DFT results

the ScNbO4 (010)/CuInSe2 (101) interface was studied in r2SCAN+rVV10, where its W_sep equals 0.507 J/m², its shortest interatomic distance across the interface equals 1.96 Å and its interface dipole equals -0.475 eV. Within r2SCAN+rVV10, Os(0001) on N-ended Ta2N(0001) (ε-Fe2N structure) is found to have a W_sep of 2.95 J/m², a min(W_sep, 2γ_metal) of 2.95 J/m², a Young's contact angle of 101 deg and an interfacial distance of 1.35 Å. Within r2SCAN+rVV10, P63/mmc C(0001) on R3m InGaZnO4(11-20) (remark: this method failed a lab check: work of separation) is found to have a W_sep of 0.37 J/m². the BaZrO3 (100)/ZnGa2Te4 (100) interface was studied in r2SCAN+rVV10, where its W_sep equals 0.300 J/m², its shortest interatomic distance across the interface equals 2.89 Å and its interface dipole equals -1.13 eV. Within r2SCAN+rVV10, the InSb (110)/OsSi (110) interface is found to have a W_sep of 2.00 J/m², a shortest interatomic distance across the interface of 2.73 Å and an interface dipole of -1.39 eV. Cmcm HfGe2(021) on C2 BaTi2O5(001) was studied in r2SCAN+rVV10 (remark: this method failed a lab check: work of separation), where its W_sep equals 0.57 J/m². the AlInP2 (100) [zincblende (110)]/orthorhombic SrZrO3 (010) interface, coincidence cell 4 was studied in r2SCAN+rVV10, where its W_sep equals 1.36 J/m², its shortest interatomic distance across the interface equals 1.81 Å and its interface dipole equals 2.51 eV. Within r2SCAN+rVV10, the LaCuOS (001)/Ba3P2O8 (0001) interface is found to have a W_sep of 0.77 J/m², a shortest interatomic distance across the interface of 2.06 Å and an interface dipole of 2.58 eV. the ThN (111)/Sr2NBr (10-14) interface was studied in r2SCAN+rVV10 (remark: this method failed a lab check: work of separation), where its W_sep equals 0.860 J/m². Within r2SCAN+rVV10, the TiSe2 (0001)/AlF3 (0001) interface (remark: this method failed a lab check: work of separation) is found to have a W_sep of 0.153 J/m². Within r2SCAN+rVV10, Ga(010) on TiO2(101) (rutile structure) (remark: this method failed a lab check: a work of adhesion's change between two substrates) is found to have a W_sep of 0.97 J/m², a min(W_sep, 2γ_metal) of 0.97 J/m² and a Young's contact angle of 106 deg. Within r2SCAN+rVV10, the Ca4P2O (001)/InSb (110) interface is found to have a W_sep of 0.62 J/m², a shortest interatomic distance across the interface of 2.65 Å and an interface dipole of -1.29 eV. Within r2SCAN+rVV10, the Hf3Te2 (001)/LaOCl (001) interface (remark: this method failed a lab check: work of separation) is found to have a W_sep of 0.240 J/m². the MgSc2S4 (100)/LaN (100) interface was studied in r2SCAN+rVV10, where its W_sep equals 0.898 J/m², its shortest interatomic distance across the interface equals 1.94 Å and its interface dipole equals 2.19 eV. Within r2SCAN+rVV10, the BAs (110)/MgS (100) interface is found to have a W_sep of 0.28 J/m², a shortest interatomic distance across the interface of 2.02 Å and an interface dipole of 0.83 eV. CuAu(101) on Y2SiO5(001) (X2 oxyorthosilicate structure) was studied in r2SCAN+rVV10 (remark: this method failed a lab check: a work of adhesion's change between two substrates), where its W_sep equals 0.86 J/m², its min(W_sep, 2γ_metal) equals 0.86 J/m² and its Young's contact angle equals 113 deg. the ZnTe (110)/cubic CdS (110) interface was studied in r2SCAN+rVV10, where its W_sep equals 1.06 J/m², its shortest interatomic distance across the interface equals 2.32 Å and its interface dipole equals -0.0653 eV. Within r2SCAN+rVV10, the Ti5Si4 (001)/PtAl (100) interface is found to have a W_sep of 3.36 J/m², a shortest interatomic distance across the interface of 2.48 Å and a CPD of -0.867 eV. the MoSi2 (001)/Si2N2O (110) interface was studied in r2SCAN+rVV10 (remark: this method failed a lab check: work of separation), where its W_sep equals 2.22 J/m². Within r2SCAN+rVV10, the CdTe (111)A/SrSi6N8 (010) interface, coincidence cell 3 is found to have a W_sep of 0.946 J/m², a shortest interatomic distance across the interface of 2.22 Å and an interface dipole of -0.367 eV. the CrCl3 (0001)/MgO (100) interface was studied in r2SCAN+rVV10, where its W_sep equals 0.324 J/m², its shortest interatomic distance across the interface equals 3.05 Å and its interface dipole equals -0.0411 eV. the SrMoO4 (101)/TcP3 (100) interface was studied in r2SCAN+rVV10, where its W_sep equals 0.35 J/m², its shortest interatomic distance across the interface equals 3.09 Å and its interface dipole equals -0.74 eV. Within r2SCAN+rVV10, the TaC (100)/V5Si3 (100) interface is found to have a W_sep of 3.12 J/m², a shortest interatomic distance across the interface of 2.00 Å and a CPD of -0.0728 eV. the hexagonal BN (0001)/CrCl3 (0001) interface was studied in r2SCAN+rVV10, where its W_sep equals 0.283 J/m², its shortest interatomic distance across the interface equals 3.35 Å and its interface dipole equals -0.0657 eV.